Calculated properties

r2SCAN run on tetragonal MoCo2Pt (I-4m2) finished: bulk modulus B0 = 234 GPa
HISS run on monoclinic C10H8As3O6Ta (C2) (remark: doubtful) finished: hole conductivity effective mass (directional harmonic mean) = 2.171 mₑ
r2SCAN+rVV10 run on R-3m PdCoO2(0001) on R-3m KLaTe2(10-14) finished: shortest distance across the interface = 2.50 angstrom, interface dipole potential = 1.06 eV
DD-r2SCANH run on AlF3 (P6322) finished: computed band gap = 14.76 eV [lab value: AlF3 (R-3c): band gap = 11.0 eV (approximate value)]